PET-OMAD-S (machine-learned potential) predicts that ordered MgZn₀.₂₅Cd₀.₇₅Ga [P4̄3m] has a lowest zone-center optical phonon frequency (negative if imaginary) of 46.81 cm-1.

DFT (r2SCAN) gives ordered Cd₀.₅Zn₀.₅S [Pmc2₁] a specific heat at constant volume at 298 K of 0.378 J/(g K).